{"compound": "Ni2AgCuAl6", "space_group": "P3m1", "method": "MACE-MPA-0 (machine-learned potential)", "unit-cell volume (Z = 1) [Å³]": 150.1, "volume per atom [Å³]": 15.01}
{"compound": "elpasolite Cl6Cs2NaY", "method": "PET-OMat-S (machine-learned potential)", "unit-cell volume [Å³]": 1296, "number of formula units Z": 4}
{"compound": "F9PaXe", "space_group": "P-1, No. 2", "method": "r2SCAN+D4", "unit-cell volume [Å³]": 174.9, "number of formula units Z": 1, "volume per atom [Å³]": 15.90}
{"compound": "hexagonal beta-CCuNS", "method": "LAK", "unit-cell volume (Z = 2) [Å³]": 141.7, "volume per atom [Å³]": 17.71}
{"compound": "magnesium silver aluminum sulfide Mg2AgAlS4", "space_group": "I-42m, No. 121", "method": "PBEsol", "unit-cell volume (Z = 2) [Å³]": 345.8, "volume per atom [Å³]": 21.61}
{"compound": "C3HfNV2Zr", "space_group": "P2/m, No. 10", "method": "r2SCAN", "unit-cell volume (16 atoms) [Å³]": 170.1}
{"compound": "Pd2Al", "space_group": "Pnma", "method": "optB86b-vdW", "unit-cell volume [Å³]": 173.0, "number of atoms in the cell": 12, "volume per atom [Å³]": 14.42}
{"compound": "Sc-Pd-Cu compound ScPd2Cu", "space_group": "Fmmm, No. 69", "method": "PBEsol", "unit-cell volume [Å³]": 237.7, "number of atoms in the cell": 16, "volume per atom [Å³]": 14.86}
{"compound": "strontium tin selenide SrSnSe2", "space_group": "P4/mmm, No. 123", "method": "r2SCAN+rVV10", "unit-cell volume [Å³]": 114.8, "number of atoms in the cell": 4}
{"compound": "vanadium tungsten molybdenum silicide VWMoSi6", "space_group": "Fmm2, No. 42", "method": "HSE06", "unit-cell volume (Z = 4) [Å³]": 469.6}
{"compound": "H2SSi", "space_group": "Pmmn, No. 59", "method": "r2SCAN+rVV10", "unit-cell volume [Å³]": 127.4, "number of atoms in the cell": 8}
{"compound": "As2BaO8Zr", "space_group": "C2/m, No. 12", "method": "r2SCAN+rVV10", "unit-cell volume [Å³]": 374.6, "number of atoms in the cell": 24}